Simulation summary

[DFT-r2SCAN] Cr5Si3 [I4/mcm]: G = 124 GPa, modulus of elasticity = 287 GPa
[r²SCAN+rVV10] Ca6Te5Se [C2/m]: G = 28.7 GPa, modulus of elasticity = 70.5 GPa, Poisson's ratio (μ) = 0.23, calculated density = 4.29 g cm⁻³, bulk modulus B = 43.2 GPa, A^U = 0.52
[DFT-r2SCAN] Zr₂PdIn [P4/mmm]: G = 43.3 GPa, modulus of elasticity = 115 GPa, Poisson's ratio (μ) = 0.33, calculated density = 8.35 g cm⁻³, bulk modulus B = 115 GPa, A^U = 0.74
[r²SCAN+rVV10] TeSe₂ [C2]: G = 13 GPa, modulus of elasticity = 34 GPa